First-principles data

According to r2SCAN, rhombohedral N₅Na₃Nb₂Sn (R3m) has a unit cell volume (hexagonal axes, 33 atoms) of 436.3 Å³.
According to r2SCAN, cubic C₆Mn₂₂Si (Fm-3m) has a unit cell volume (Z = 4) of 1221 Å³.
At the r2SCAN level, rhombohedral BaC₁₂O₈Zr₁₆ (R-3m) shows a unit cell volume (hexagonal axes, 111 atoms) of 1644 Å³.
According to r2SCAN, rhombohedral ordered In₀.₅Al₀.₅Sb₀.₇₅As₀.₂₅ (R3m) has a unit cell volume (hexagonal axes, 24 atoms) of 732.7 Å³.
According to HSE06, orthorhombic O₆SSb₂ (Ccce) has a unit cell volume (36 atoms) of 448.8 Å³.
At the PET-OMat-S (machine-learned potential) level, BaInAl3 (F222) shows a unit cell volume of 509.6 Å³, a number of atoms in the cell of 20 and a volume per atom of 25.48 Å³.
According to r2SCAN, SrTiSi3O9 (P-6c2) has a unit cell volume of 360.9 Å³ and a number of formula units Z of 2.
According to r2SCAN, hexagonal Ga₄LaPt₆ (P-6m2) has a unit cell volume of 184.2 Å³ and a number of atoms in the cell of 11.
At the BLYP level, double perovskite barium magnesium tungstate shows a unit cell volume (Z = 4) of 564.8 Å³.
At the r2SCAN level, monoclinic La₂Mn₂NSi₂ (C2/m) shows a unit cell volume (14 atoms) of 262.8 Å³.
At the HISS level, hexagonal titanium carbide (TiC) (P-6m2) shows a unit cell volume of 20.97 Å³, a number of atoms in the cell of 2 and a volume per atom of 10.49 Å³.
According to HSE06, trigonal CaCl₆RbSb (P312) has a unit cell volume of 312.6 Å³ and a number of formula units Z of 1.
At the r2SCAN level, rhombohedral As₂LaLi₂Pd₂ (R-3m) shows a unit cell volume (hexagonal axes, Z = 3) of 381.1 Å³.
At the WC level, CaPdAgPb2 (I-4m2) shows a unit cell volume (Z = 2) of 251.2 Å³.
At the r2SCAN level, tetragonal Au₂BaGe₂ (I4/mmm) shows a unit cell volume of 228.5 Å³ and a number of formula units Z of 2.
At the r²SCAN+rVV10 level, Au2SbSe3 (C2/c) shows a unit cell volume (Z = 8) of 1280 Å³.
According to PBEsol, cubic AsLiRh₂ (Fm-3m) has a unit cell volume (16 atoms) of 201.0 Å³.
At the r2SCAN level, tetragonal AsP₃Rh₇ (I4/mmm) shows a unit cell volume (44 atoms) of 667.5 Å³ and a volume per atom of 15.17 Å³.
According to MACE-MPA-0 (machine-learned potential), orthorhombic MoO₉W₂ (Cmmm) has a unit cell volume of 375.3 Å³, a number of atoms in the cell of 24 and a volume per atom of 15.64 Å³.
At the r²SCAN+rVV10 level, orthorhombic BeNa₂S₂ (Ibam) shows a unit cell volume of 361.2 Å³ and a number of formula units Z of 4.
At the r2SCAN level, monoclinic O₇Sc₂Zr₂ (C2/m) shows a unit cell volume of 323.9 Å³, a number of atoms in the cell of 22 and a volume per atom of 14.72 Å³.
According to r2SCAN, monoclinic Ge₂S₂SeSn (Cm) (remark: doubtful: it relaxed to a cell whose proportions differ from the given one's by over 8%) has a unit cell volume of 285.6 Å³ and a number of formula units Z of 2.
According to r2SCAN, rhombohedral In₄MnS₈Sn (R3m) has a unit cell volume (hexagonal axes, 42 atoms) of 968.1 Å³ and a volume per atom of 23.05 Å³.
According to r2SCAN, monoclinic AlCu₂Se₃ (Cc) has a unit cell volume of 509.3 Å³ and a number of atoms in the cell of 24.
According to vdW-DF-cx, orthorhombic AgAu₂Br₃ (Cmme) has a unit cell volume of 635.5 Å³, a number of formula units Z of 4 and a volume per atom of 26.48 Å³.
At the r²SCANh+SOC level, monoclinic AlGa₂Sb₃ (Cm) shows a unit cell volume of 692.1 Å³, a number of atoms in the cell of 24 and a volume per atom of 28.84 Å³.
According to r2SCAN, orthorhombic Ag₃PSe₄ (Pmn2₁) has a unit cell volume of 389.4 Å³ and a number of formula units Z of 2.
According to r²SCANh, monoclinic BrCu₈F₃₁Sr₈ (Cm) has a unit cell volume (96 atoms) of 1380 Å³ and a volume per atom of 14.38 Å³.
At the r²SCAN+U level, monoclinic sodium manganese dioxide (NaMnO₂) (P2₁/c) shows a unit cell volume (Z = 4) of 178.2 Å³ and a volume per atom of 11.14 Å³.
According to r²SCAN+U, trigonal O₉Ti₂V₄ (P-3c1) has a unit cell volume of 309.0 Å³ and a number of formula units Z of 2.
At the r²SCAN+rVV10 level, tetragonal F₄PdSr (P4₂/mmc) shows a unit cell volume (Z = 2) of 202.8 Å³.
At the PBE level, rhombohedral C₃Mo₂Ti₂ (R3m) shows a unit cell volume (hexagonal axes, 21 atoms) of 241.5 Å³.